First-principles data

With r²SCAN, we obtain for Ba₂AgZnSn₂ (space group P-6m2) a width of the hyperbolic region of 0.17 eV and an absorptive part ε_2 of the interband dielectric function averaged from 800 to 2500 nm of 19.
Calculations on Ni₂PtGa (space group P4/mmm) with r²SCAN yield a width of the hyperbolic region of 0.00 eV and an absorptive part ε_2 of the interband dielectric function averaged from 800 to 2500 nm of 49.
With r²SCAN, we obtain for Ba₂SrMg₉ (space group R-3m) a width of the hyperbolic region of 0.00 eV and an absorptive part ε_2 of the interband dielectric function averaged from 800 to 2500 nm of 41.